DFT results

With DFT (PBE), we obtain for CaAl2Ge2 (P-3m1) a unit-cell volume of 109.6 Å³ and a number of atoms in the cell of 5. Calculations on MgMnMo2O8 (C2/m) with r²SCAN+U yield a unit-cell volume of 326.4 Å³ and a number of atoms in the cell of 24. Calculations on PtNiSi2 (Pmn21) with SevenNet-0 (machine-learned potential) yield a unit-cell volume (Z = 2) of 110.3 Å³. With r²SCAN+rVV10, we obtain for Tl2HgGeTe4 (I-42m) a unit-cell volume (Z = 2) of 505.0 Å³ and a volume per atom of 31.56 Å³. Calculations on Sc2SeS2 (C2/c) with r²SCAN+rVV10 yield a unit-cell volume (20 atoms) of 439.2 Å³. Calculations on Ca2PbZrO6 (R3) with DFT (r2SCAN) yield a unit-cell volume (hexagonal axes, Z = 3) of 409.8 Å³. With PBEsol+U, we obtain for BST 50/50 (I4mm) (remark: doubtful) a unit-cell volume (20 atoms) of 247.2 Å³. Calculations on ScAlN2 (P4/nmm) with DFT (r2SCAN) yield a unit-cell volume of 80.12 Å³ and a number of formula units Z of 2.